At the PBEsol+DMFT level, CsCl-type FeSi shows a maximum long-time d-shell magnetic moment in the paramagnetic phase of 0.099 μB, a maximum short-time (τ = 0) d-shell moment of 1.554 μB and a quasiparticle mass renormalization of 1.310.

According to r2SCAN, IrNi$_{4}$La$_{2}$Sb$_{3}$ [P$\bar{4}$m2] has a mean atoms-in-molecules (AIM) basin volume for La of 21.3 Å³, a mean atoms-in-molecules (AIM) basin volume for Ni of 14.5 Å³, a mean atoms-in-molecules (AIM) basin volume for Ir of 22.5 Å³ and a mean atoms-in-molecules (AIM) basin volume for Sb of 23.3 Å³.